When Sc4Pd2Pt3 (C2/m) is calculated with r2SCAN, the Im ε_inter at ħω = 3 eV is 11 and the Im ε_inter at ħω = 5 eV is 12.

We ran r2SCAN on LaNi2Ga2 (P4/nmm, tetragonal) and found that its R at λ = 450 nm is 47 %, its R at λ = 550 nm is 57 %, its R at λ = 633 nm is 61 % and its R at λ = 650 nm is 61 %.

We ran r2SCAN on La2MgPt3Si4 (P-4m2, tetragonal) and found that its bare intraband plasma frequency ħω_p is 4.51 eV, its lowest principal unscreened plasma frequency is 2.74 eV, its lowest bulk plasmon energy is 15.82 eV, its solar-weighted absorptance of an optically thick sample is 47 %, its visible light transmittance of a 10 nm film is 32 % and its energy width ΔE of the hyperbolic window is 0.00 eV.

We ran HSE06 on Ti2P2O9 (P21/c, monoclinic) (ε_[010] = +1.6%, uniaxial) and found that its theoretical minimum direct band gap is 4.727 eV.

When V6Ni16Si7 (Fm-3m, cubic) is calculated with r2SCAN (remark: without LO-TO splitting), the highest Γ-point phonon frequency is 493 cm⁻¹.

When a neutral H interstitial defect in Zr6RhSb2 (P31m, trigonal) (27-atom simulation cell) is calculated with mBEEF, the electronic density of states near the Fermi level (within about 0.4 eV) is 0.745 states/eV per atom.

We ran r2SCAN on Ag8AuZn2 (C2/m, monoclinic) and found that its C46 is 1.9 GPa.

We ran r2SCAN on Fe2ZnC (R3m, rhombohedral) and found that its density of electronic states at εF is 0.31 per eV per atom.

We ran r²SCAN+SOC on a Ba substitutional on Sr (8-fold site) in Sr5In3 (Fmmm, orthorhombic) (1 out of 20) and found that its electronic density of states near the Fermi level (within about 0.4 eV) is 0.977 states/eV per atom.

We ran r2SCAN on Li2SrGeS4 (I-42m, tetragonal) (at T = 600 K) and found that its single-grain lattice thermal conductivity κl (a axis, 100 nm grain) is 1.5 W/(m·K), its κL along b in a single 100 nm grain is 1.5 W/(m·K) and its intragrain lattice thermal conductivity along c for a grain size of 100 nm is 1.2 W/(m·K).

We ran BLYP on delafossite CuFeO2 (R-3m) and found that its theoretical Eg^dir is 0.28 eV.

When the P21/m HfSe3 (10-1)/P21/c Mg3P2O8 (011) heterojunction is calculated with r²SCAN+rVV10 with HSE06 band edges, the barrier height for holes going from HfSe3 to Mg3P2O8 is 3.77 eV and the barrier height for electrons going from Mg3P2O8 to HfSe3 is -2.65 eV.

We ran r²SCAN+rVV10 shifted to the HSE06 gap on In8Te12S3 (C2/c) and found that its index of refraction at 19° to the a-axis for a wavelength of 589 nm is 2.67, its refractive index at 20° from [001] at a wavelength of 589 nm is 3.38 and its refractive index along the b axis at 589 nm is 4.73.

When Zn2Cd3SSe4 (Imm2) is calculated with Stillinger-Weber (force field), the lowest q = 0 optical phonon frequency ν_opt (minus sign if imaginary) is 65.31 cm⁻¹.

We ran r²SCAN with HSE06 band edges on an O vacancy in TiSn2O4 (P42/mbc, tetragonal) (8g (0.34, 0.84, 0.25)) (remark: further charges may be stable) and found that its number of unpaired electrons (q = +2) is 0.00 and its number of unpaired electrons (q = +1) is 1.

When RbLiScF5 (C2/c, monoclinic) is calculated with r²SCAN shifted to the HSE06 gap, the E_onset (direct absorption, α = 1/μm) is 9.20 eV, the theoretical blueshift of the absorption onset from the bandgap is 0.10 eV, the E_onset (direct absorption, α = 10/μm) is 9.37 eV, the coefficient of direct absorption for 589 nm light is 0.00 per μm and the maximum theoretical PV efficiency for a 0.5-micrometer-thick absorber (direct absorption only) is 0.0 %.